Computed values

Crystal  Symmetry  Case  Theory  Result
Pd-Au-Al compound PdAuAl2  P-3m1, trigonal  on the lattice of PdAuIn2  PBEsol  bulk elastic modulus 40 GPa
CeHf3O8  P1  -  r2SCAN  elastic stiffness C24 9.6 GPa; elastic stiffness C25 7.0 GPa; elastic stiffness C26 11.3 GPa; elastic stiffness C34 -5.5 GPa; elastic stiffness C35 5.1 GPa; elastic stiffness C36 -10.4 GPa